{"formula": "(211) ordered Hf0.75Ti0.25Pt surface", "sg": "Im-3m, #229", "xc": "r²SCAN", "remark": "perhaps lowered by a distortion", "surface energy per unit area [J/m2]": 1.54}